First-principles data

We ran r²SCAN on the inner-shell 2p electrons of Mn atoms in Mn3B4 [Immm] (reference: ferromagnetic MnP, in space group 62) and found that its binding energy from the Fermi level is 638.79 eV, its binding energy shift is 0.09 eV, its initial state part of the shift is -0.22 eV and its screening part of the shift is 0.32 eV.

We ran r²SCAN on Ti2Ta3Nb [P21/m] and found that its states at Fermi level with spin-orbit coupling is 1.39 per eV per atom and its cohesive energy with spin-orbit coupling is 6.31 eV/atom.

We ran GGA-PBEsol on NbMnPtAl [F-43m] and found that its volume is 14.3 Å³/atom.

We ran HSE on ordered Ga0.5Al0.5BO3 [R-3] and found that its net magnetic moment is 0.00 μB/atom.

When Hf2Ni9Sn [P4/mmm] is calculated with r²SCAN, the width of hyperbolic range is 0.00 eV and the mean interband ε2 from 800 to 2500 nm is 38.

When C14H18Cu2N2O14 [P-1] is calculated with HSE, the sizes of the largest moments within atomic spheres (Cu) is 0.76 μB.

When MoAu5 [Cmmm] is calculated with PBEsol+DMFT (remark: not the ground state), the theoretical band gap is 0.00 eV.

When IrBrF2 [C2/m] is calculated with r²SCAN + spin-orbit coupling, the r2SCAN gap with the coupling is 1.44 eV.

We ran LDA on In2Al5P3As4 [R3m] (remark: doubtful: it includes the strain energy of another functional's geometry) and found that its formation energy is -0.42 eV/atom.

When CuPF6 (copper(I) hexafluorophosphate) [Fm-3m] is calculated with r²SCAN (remark: has imaginary modes), the electronic permittivity is 2.05, the refractive index is 1.43, the birefringence is 0.000, the reflectance below the gap is 0.032, the electronic polarisability is 6.98 Å³ per formula unit and the highest polar longitudinal frequency is 882 cm-1.

When Li2CaSiO4 (lithium calcium silicate) [I-42m] (T/K = 300) is calculated with r²SCAN, the frequency below which heat is carried (50%) is 115 cm-1 and the frequency below which heat is carried (90%) is 293 cm-1.

When NdB6 (neodymium hexaboride) [Pm-3m] is calculated with r²SCAN, the plasma frequency is 5.77 eV, the rms Fermi velocity is 11.1 ×10⁵ m/s and the resistivity times mean free path is 17.1 ×10⁻¹⁶ Ω m².

When GaAlBAs3 [P3m1] is calculated with PET-OMat-S (machine-learned potential), the elastic constant C44 is 41.47 GPa, the Poisson's ratio (Hill average) is 0.247, the Vickers hardness (empirical estimate) is 6.917 GPa, the longitudinal speed of sound in a polycrystal is 5.500 km/s, the transverse speed of sound in a polycrystal is 3.187 km/s and the elastic Debye temperature is 385.4 K.

When perovskite calcium ferrate(IV) [Pnma] is calculated with r²SCAN+U, the states at the Fermi level per eV per atom of its element (Ca 3d) is 0.005, the states at the Fermi level per eV per atom of its element (Fe 3d) is 0.12 and the states at the Fermi level per eV per atom of its element (O 2p) is 0.14.

When a nanosheet of ordered InSe0.5S0.5 [P6_3mc] (2-layer-thick film) is calculated with PET-OMat-S+D3(BJ) (machine-learned potential), the cleavage energy is 0.33 J/m2.

We ran r²SCAN on YMo2Mn [P4/nmm] and found that its theoretical band gap is 0.00 eV.